First-principles data

In experiments on CuGaSe2 (I-42d), the formation enthalpy is -316.6 kJ/mol. When copper gallium diselenide [P3m1] is calculated with HSE06 (remark: doubtful: it includes the strain energy of another functional's geometry), the formation energy per atom is -0.5 eV atom⁻¹.

When Cs4H3Br [Pmmm] is calculated with vdW-DF3-opt2, the formation energy per atom is -0.7 eV atom⁻¹.

When Ca3ScCrO6 [R-3c] is calculated with r2SCAN, the formation energy per atom is -3.2 eV atom⁻¹.

We ran r2SCAN on MgRuO4 [P21/c] and found that its formation energy per atom is -1.6 eV atom⁻¹.

We ran r2SCAN on LaGa2Ge2 [P-3m1] and found that its formation energy per atom is -0.5 eV atom⁻¹.

We ran r2SCAN on CaCoIn4 [Pmma] and found that its formation energy per atom is -0.2 eV atom⁻¹.

We ran r2SCAN on AgCu3Ta4O12 [Im-3] and found that its formation energy per atom is -2.2 eV atom⁻¹.

When ordered Hf0.25Zr0.25Ti0.5Se0.5Te1.5 [Pm] (2 + 2 superlattice) is calculated with HSE06+D3(BJ) (remark: doubtful: it includes the strain energy of another functional's geometry), the formation energy per atom is -1.0 eV atom⁻¹.

We ran SOGGA on Mn6GaSn [P4/mmm] (remark: not the ground state; doubtful) and found that its formation energy per atom is 0.0 eV atom⁻¹.

We ran r2SCAN on Ni2GaSi2 [I4/mmm] and found that its formation energy per atom is -0.1 eV atom⁻¹.

When K2NiBr2Cl4 [I4/mmm] is calculated with r²SCAN+U+rVV10, the formation energy per atom is -1.2 eV atom⁻¹.

We ran r2SCAN on zirconium silicon sulfide [P4/nmm] and found that its formation energy per atom is -1.4 eV atom⁻¹.

When ordered AlP0.2Sb0.8 [R3m] is calculated with PBEsol, the formation energy per atom is -0.1 eV atom⁻¹.

When Sc2Zn3Ge3 [Pmmm] is calculated with r2SCAN, the formation energy per atom is -0.4 eV atom⁻¹.

When Ga2AsBi [I-42d] is calculated with MACE-MPA-0 (machine-learned potential), the formation energy per atom is -0.1 eV atom⁻¹.

When RuBeGe [I4mm] is calculated with r2SCAN, the formation energy per atom is -0.3 eV atom⁻¹.